PBEsol run on tetragonal Zr5Zn (No. 123) finished: volume of the unit cell = 125.3 Å³, number of atoms in the cell = 6, volume per atom = 20.88 Å³
r2SCAN run on rhombohedral In2PbFeCl6 (No. 148) finished: unit cell volume (hexagonal axes) = 846.4 Å³, number of atoms in the cell = 30
WC run on rhombohedral LuGaSe2 (No. 166) finished: unit cell volume (hexagonal axes) = 297.1 Å³, number of formula units Z = 3
HSE06 run on orthorhombic ordered GaAs0.25Sb0.75 (No. 25) finished: unit cell volume (8 atoms) = 218.8 Å³, volume per atom = 27.36 Å³
r2SCAN run on TiSi (Cmmm) finished: unit cell volume = 57.58 Å³, number of formula units Z = 2
r2SCAN run on tetragonal lead titanate finished: cell volume = 66.20 Å³, number of atoms in the cell = 5, volume per atom = 13.24 Å³
PET-OMat-S (machine-learned potential) run on tetragonal AlInN2 (No. 123) finished: volume of the unit cell = 44.08 Å³, number of formula units Z = 1
MACE-MPA-0+D3(BJ) (machine-learned potential) run on LiAgIn2SeS3 (P1) finished: unit cell volume (Z = 1) = 192.3 Å³